{"formula": "In₂Ga₂SSe₃", "sg": "Cm", "xc": "r²SCAN+D3(BJ)", "volume of the unit cell [Å³]": 418.3, "number of formula units Z": 2}